Computed values

When I-42d CuAlSe<sub>2</sub>(101) covered by I-42d AgAlS<sub>2</sub>(101) is calculated with r2SCAN+rVV10, the work of separation is 1.32 J m-2, the smallest atom-to-atom distance between the two slabs is 2.28 angstrom and the interface dipole barrier is 0.19 eV.

We ran HSE06 + SOC on Bi<sub>2</sub>GeTe<sub>4</sub> (space group #166) and found that its undoped conductivity σ divided by scattering time τ at room temperature is 0.17 ×10¹⁸ per Ω m s, its undoped conductivity σ divided by scattering time τ at 600 K is 1.2 ×10¹⁸ per Ω m s and its undoped conductivity σ divided by scattering time τ at 900 K is 3.2 ×10¹⁸ per Ω m s.

We ran DFT (r2SCAN) on SnNb2O6 (space group C2/c) (at 300 K) and found that its phonon frequency below which 50% of the heat is carried is 57 cm⁻¹ and its phonon frequency below which 90% of the heat is carried is 343 cm⁻¹.

When P2/c Lu<sub>2</sub>WO<sub>6</sub>(101) covered by Cmcm HfSi<sub>2</sub>(010) is calculated with r2SCAN+rVV10 (remark: this method failed a lab check: work of separation), the work of separation is 2.57 J m-2.